Computed values

Crystal; Symmetry; Functional; Remark; Result
AgCu₂Pt; Pmm2, no. 25; SevenNet-0 (machine-learned potential); -; "unit cell volume 116.9 Å³; number of formula units Z 2"
O₄SiSn; I4₁/amd, no. 141; rigid-ion Morse (force field); -; "volume of the conventional unit cell 257.9 Å³; number of formula units Z 4"
MoO₅V; P4/n, no. 85; RPBE; -; "unit-cell volume 248.6 Å³; number of formula units Z 2"
As₂CeNiRh; P4/nmm, no. 129; r²SCAN; -; "unit cell volume 172.5 Å³; number of atoms in the cell 10"
Mg₁₄SnZn; Amm2, no. 38; r²SCAN; -; "volume of the conventional unit cell 703.4 Å³; number of atoms in the cell 32"
BeHg₃S₃Te; R3m, no. 160; PET-MAD-S 1.6 (machine-learned potential); -; unit cell volume (hexagonal axes, Z = 3) 596.1 Å³
γ(H)-Bi₂MoO₆; -; revPBE+D3; D3 may have made this false; cell volume V (Z = 16) 2180 Å³
Pb2C; Imma; PBE; -; "volume of the unit cell (Z = 4) 305.7 Å³; volume per atom 25.48 Å³"
LaZrCo2Si2; P-3m1; HSE06; -; cell volume V (Z = 1) 104.8 Å³
Ba₃GeO; Imma, no. 74; BEEF-vdW; -; "volume of the unit cell (Z = 4) 635.7 Å³; volume per atom 31.79 Å³"
Nb₂Se₃Te; P6̄m2, no. 187; HSE06+D3(BJ); -; "cell volume V 256.5 Å³; number of formula units Z 2; volume per atom 21.38 Å³"
Al₄CaPd₂Si₂Sr; C2, no. 5; PBEsol; -; "unit cell volume 373.3 Å³; number of formula units Z 2; volume per atom 18.66 Å³"
Cl₃CuH₄N; P4̄m2, no. 115; r²SCAN+U; -; unit-cell volume (9 atoms) 113.8 Å³
C₃Ti₂Zr; P3̄m1, no. 164; CHGNet 0.3.0 (machine-learned potential); -; "unit cell volume (Z = 1) 66.86 Å³; volume per atom 11.14 Å³"
Ag₂GaInTe₄; I4̄2m, no. 121; SCAN+rVV10; -; "cell volume V 502.1 Å³; number of formula units Z 2; volume per atom 31.38 Å³"
AlInP2; P-4m2; PBE; -; "volume of the conventional unit cell 93.71 Å³; number of formula units Z 1"